DFT results

crystal & space group & case & method & result \\
\hline
Sn24O44(CO4) & P-4 & no spin & r2SCAN & average volume per atom 12.4 Å³/atom \\
trigonal francium gold sulfide FrAu3S2 & P-3m1 & - & r2SCAN shifted to the HSE06 gap with spin–orbit coupling & theoretical onset–gap separation (E_onset − E_gap) 0.06 eV; optical absorption edge at 10 μm⁻¹ (direct transitions only) 3.16 eV; direct absorption coefficient at 589 nm 0.00 per μm; ideal solar cell efficiency for a 0.5 μm thick absorber with direct absorption only 10.3 % \\